Calculated properties

| crystal | symmetry | system | functional | remark | surface energy [J/m^2] |
|---|---|---|---|---|---|
| Hg2Th | P63/mmc | (20-23)-oriented surface | r2SCAN+rVV10 | perhaps lowered by a distortion | 1.30 |
| GdNi7O12 | Im-3 | (211) surface | r2SCAN | - | 1.52 |